Simulation summary

ScHf4Rh5 in P4/mmm by r2SCAN => electric field gradient Vzz at Sc -0.51 ×10²¹ V/m², asymmetry parameter of the electric field gradient at Sc 0.00, magnitude of the Sc quadrupole coupling constant 2.73 MHz, highest pure quadrupole resonance frequency of scandium 0.584 MHz
tetrataenite (NiFe), shear strain of +1.2% between the [001] and [100] directions by PBEsol => calculated band gap Eg 0.00 eV
LaAgGa in P-6m2 by r2SCAN => plasma frequency ωp 2.64 eV, root mean square (RMS) electron velocity on the Fermi surface 3.62 ×10⁵ m/s, bulk resistivity × electron mean free path 28.9 ×10⁻¹⁶ Ω m², minimum unscreened plasma frequency 2.47 eV, largest principal plasma frequency 2.72 eV, ρλ product along the best axis 28.2 ×10⁻¹⁶ Ω m²
Pd6Pt5In in Cmmm by r2SCAN => indium 5p occupation number per atom 2.0, band center ε_5p − EF of occupied In states -4.07 eV
CaIn2F8 in C2/m, F self-interstitial by r2SCAN with HSE06 band edges => ZPL of the conduction-band-to-defect transition (initial charge state 0) 4.13 eV, relaxation energy E_rel (electron capture, initial charge 0) 2.56 eV, peak photon energy emitted if electron capture by the 0 charge state is radiative 1.56 eV, emission bandwidth at 300 K for electron capture by a center of charge 0 0.95 eV
NaLiH2 in R-3m by r2SCAN shifted to the HSE06 gap => ordinary refractive index at 589 nm 1.80, nc(589 nm) 1.79
indium monoselenide in C2/m, biaxial ε∥ = -0.5%, (100) plane by optPBE-vdW (remark: doubtful) => conduction-band effective mass 0.20 m_0; vs experimental value: unstrained InSe (phase not stated): electron mass = 0.143 m_e
Ta2MoPt in P4/mmm by r2SCAN (remark: metallic, and in good metals electrons carry most of the heat) => B/G ratio 3.01, longitudinal speed of sound 4.73 km/s, shear sound velocity 2.27 km/s, average sound speed v_avg 2.55 km/s, TD 298 K, minimum lattice contribution to the thermal conductivity 0.79 W/m-K
CuAlSTe in I212121 by r2SCAN => θD^el 303.1 K
MnFeCo3Pd3 in P4mm by PBEsol => magnetic moment per atom 1.50 Bohr magnetons per atom
Sr2RhRuO6 in R-3, (10-14) surface plane, top layer half a layer of O, then half a layer of O and Sr2RhRuO2 by r2SCAN => surface energy 1.47 J/m²
barium calcium tungstate (112) [I4/m] covered by magnesium phosphide (110) [Ia-3] by r2SCAN+rVV10 with HSE06 band edges => valence band lineup (film measured from the substrate) 2.72 eV, conduction band lineup (film measured from the substrate) 0.706 eV
Cs4HTeBr in I4mm by r2SCAN+rVV10 => average Cs Bader charge 0.76 e, average H Bader charge -0.74 e, average Te Bader charge -1.46 e, average Br Bader charge -0.86 e
AgCuCdSnSe4 in I-4, temperature: 300 by Boltzmann equation in the hybrid HSE06 => average lattice thermal conductivity at 300 K from the Boltzmann transport equation (HSE06) 2.12 W/m-K, LTC in the most thermally resistive direction at 300 K from the phonon Boltzmann equation at the HSE06 level 1.83 W/m-K, HSE06 Boltzmann-transport lattice thermal conductivity anisotropy (highest/lowest direction) at 300 K 1.24, mode-averaged phonon linewidth normalized by frequency at 300 K with the HSE06 hybrid functional 5.3 %
SrCaO2 in R-3m, biaxial ε∥ = -2%, (0001) plane by r2SCAN => calculated band gap Eg 3.82 eV
CaCo12B6 in R-3m by r2SCAN => Ca 3d PDOS at EF (states/eV/Ca atom) 0.13, Co 3d PDOS at EF (states/eV/Co atom) 0.71, B 2p PDOS at EF (states/eV/B atom) 0.15
SrMo2O4(PO4)2 in P21/c by r2SCAN shifted to the HSE06 gap => long-wavelength limit of the optical refractive index n∞ 1.89, high-frequency relative permittivity 3.59, real refractive index (589 nm) 1.94, long-wavelength Δn 0.111, birefringence value (Δn) at λ = 589 nm 0.116, Abbe coefficient 26
NiAgZn6 in P4/mmm by r2SCAN => absorption cross section per unit volume of a small sphere in water from 400 to 700 nm 14 μm²/μm³, absorption cross section per unit volume of a small sphere in water from 700 to 1350 nm 3.7 μm²/μm³
CaAl2Si2-type BaMg2As2 by HSE06 + spin-orbit coupling => undoped thermopower at 900 K with ∇T along a -405 μV K⁻¹, Seebeck tensor component Scc at 900 K without doping 449 μV K⁻¹
O3-cobalt dioxide by HSE06+D3 => calculated minimum direct band gap 2.86 eV, crystallographic density Dx 5.07 g cm⁻³, energy above the convex hull of competing phases 354 meV atom⁻¹
Na7Co2O6 in Cc by r2SCAN+U => E_hull 5 meV atom⁻¹, crystallographic density Dx 2.93 g cm⁻³
YB12H12 in C2/c by r2SCAN => average Y Bader charge 1.68 e, average B Bader charge 0.49 e, average H Bader charge -0.63 e
Bi4CuTe7 in P-3m1 by r2SCAN+rVV10 => plasma frequency ωp 1.60 eV, root mean square (RMS) electron velocity on the Fermi surface 2.40 ×10⁵ m/s, bulk resistivity × electron mean free path 51.3 ×10⁻¹⁶ Ω m², minimum unscreened plasma frequency 0.94 eV, largest principal plasma frequency 1.84 eV, ρλ product along the best axis 40.1 ×10⁻¹⁶ Ω m²
ScHf4Al in C2/m by r2SCAN => DOS(EF) 0.72 per eV per atom